SnBi2CaO6 (R3, rhombohedral), at 6 GPa / DFT-PBEsol / lowest ω_opt(Γ) (< 0 if imaginary): 89.98 cm⁻¹ / average ε∞: 5.803 / directionally averaged long-wavelength refractive index: 2.409 / optical anisotropy Δn (ne − no): -0.088
Al2Cs2As2S (C2/m, monoclinic), at 4 GPa / B3LYP / lowest ω_opt(Γ) (< 0 if imaginary): 56.46 cm⁻¹
HfSn2S6 (R-3) / vdW-DF3-opt2 / lowest ω_opt(Γ) (< 0 if imaginary): 13.64 cm⁻¹
LaZnSi (Pmmm) / DFT-PBEsol / lowest ω_opt(Γ) (< 0 if imaginary): 101.3 cm⁻¹ / electron-phonon coupling strength λ: 0.563 / electronic mean free path at T = 300 K: 3.630 nm
V2TaTiGe2 (P4mm, tetragonal) / DFT-PBEsol / lowest ω_opt(Γ) (< 0 if imaginary): 94.32 cm⁻¹
beta-InSe, +1% uniaxial strain along [11-20], other dimensions held / DFT (LDA) / lowest ω_opt(Γ) (< 0 if imaginary): 14.87 cm⁻¹
CoLuC2 (Amm2, orthorhombic), +1.5% shear strain between [001] and [010] / DFT-HSE06 / lowest ω_opt(Γ) (< 0 if imaginary): 163.8 cm⁻¹
Ti2SiGe (P2/m, monoclinic) / DFT-HSE06 / lowest ω_opt(Γ) (< 0 if imaginary): 95.69 cm⁻¹
GaCu2Mg (P4/mmm, tetragonal) / DFT-HSE06 / lowest ω_opt(Γ) (< 0 if imaginary): 78.46 cm⁻¹
Ni2ZrSi2 (I4/mmm, tetragonal), -0.75% biaxial strain in the (110) plane / DFT-r2SCAN / lowest ω_opt(Γ) (< 0 if imaginary): 166.5 cm⁻¹
Cd2Mg2STe3 (Cm, monoclinic), at 1.5 GPa / DFT-r2SCAN / lowest ω_opt(Γ) (< 0 if imaginary): 31.52 cm⁻¹ / average ε∞: 5.774 / directionally averaged long-wavelength refractive index: 2.403
NiCoLa2O6 (R-3, rhombohedral) / DFT-r2SCAN / lowest ω_opt(Γ) (< 0 if imaginary): 80.14 cm⁻¹
Sn2GaMgBa (I-4m2, tetragonal) / DFT-PBEsol / lowest ω_opt(Γ) (< 0 if imaginary): 42.09 cm⁻¹
RbCl2F (P4/mmm, tetragonal), -0.5% uniaxial strain along [100] / PET-MAD-S 1.6 (machine-learned potential) / lowest ω_opt(Γ) (< 0 if imaginary): 64.64 cm⁻¹
W2ZrS5Se (Cm, monoclinic), at 6 GPa / r2SCAN+rVV10 / lowest ω_opt(Γ) (< 0 if imaginary): 52.18 cm⁻¹
Ga4InP2Sb3 (R3m, rhombohedral), at 1 GPa / DFT-r2SCAN / lowest ω_opt(Γ) (< 0 if imaginary): 34.88 cm⁻¹
Cd2BaS3 (Immm, orthorhombic), on the lattice of BaSr2S3 / PET-OMat-S (machine-learned potential) / lowest ω_opt(Γ) (< 0 if imaginary): -155.3 cm⁻¹
GaPt2Hf (P63/mmc, hexagonal) / DFT-PBEsol / lowest ω_opt(Γ) (< 0 if imaginary): 62.84 cm⁻¹
VAgGa2 (P4/mmm) / DFT-HSE06 / lowest ω_opt(Γ) (< 0 if imaginary): 52.71 cm⁻¹
In3WTi4 (P4/mmm, tetragonal) / PET-OMat-S (machine-learned potential) / lowest ω_opt(Γ) (< 0 if imaginary): 68.31 cm⁻¹
AlKSi (P-6m2, hexagonal) / PET-MAD-S 1.6 (machine-learned potential) / lowest ω_opt(Γ) (< 0 if imaginary): 116.5 cm⁻¹ / average lattice thermal conductivity at 300 K: 12.17 W/m-K / basal-plane (⊥ c) lattice thermal conductivity at T = 300 K: 16.28 W/m-K / lattice thermal conductivity in the c direction at 300 K: 3.949 W/m-K / κl,avg (300 K, no isotope scattering): 12.47 W/m-K
MoAs2 (P-6m2) / BEEF-vdW / lowest ω_opt(Γ) (< 0 if imaginary): 167.5 cm⁻¹
GaLiAg2F6 (Fm-3m, cubic) / DFT-PBEsol / lowest ω_opt(Γ) (< 0 if imaginary): -115.2 cm⁻¹ / average ε∞: 2.998 / directionally averaged long-wavelength refractive index: 1.732 / optical anisotropy Δn (ne − no): 0.000
CoMoN2 (P63/mmc), on the lattice of CdMoN2 / DFT-PBEsol / lowest ω_opt(Γ) (< 0 if imaginary): -139.8 cm⁻¹
FeRh2In (P4/mmm) / MACE-MPA-0 (machine-learned potential) / lowest ω_opt(Γ) (< 0 if imaginary): 103.2 cm⁻¹
Cd4Zn2SeTe5 (P3m1, trigonal) / DFT-r2SCAN / lowest ω_opt(Γ) (< 0 if imaginary): 20.47 cm⁻¹
Sr2Co2GaGe (P4mm) / DFT-r2SCAN (remark: doubtful: it relaxed to a cell whose proportions differ from the given one's by over 8%) / lowest ω_opt(Γ) (< 0 if imaginary): 81.20 cm⁻¹
CsCu2BiCl6 (R-3), -3% uniaxial strain along [0001] / r2SCAN+D4 / lowest ω_opt(Γ) (< 0 if imaginary): 19.43 cm⁻¹ / average ε∞: 3.358 / directionally averaged long-wavelength refractive index: 1.832 / optical anisotropy Δn (ne − no): -0.310
SnNi (P63/mmc, hexagonal) / optB88-vdW / lowest ω_opt(Γ) (< 0 if imaginary): 129.4 cm⁻¹
HfS3 (P21/m, monoclinic), +4.5% uniaxial strain along [010] / HSE06+D3 / lowest ω_opt(Γ) (< 0 if imaginary): 69.95 cm⁻¹
ReNCl4 (I4, tetragonal), at 2 GPa / DFT (LDA) / lowest ω_opt(Γ) (< 0 if imaginary): 137.3 cm⁻¹
TaSe2 (R-3m, rhombohedral), +2% biaxial strain in the (0001) plane / rVV10 / lowest ω_opt(Γ) (< 0 if imaginary): 131.4 cm⁻¹